ordered Mg0.25Cd0.75Se [P-43m] was studied in r2SCAN, where its electronic dielectric permittivity εel (r2SCAN meta-GGA) equals 5.74.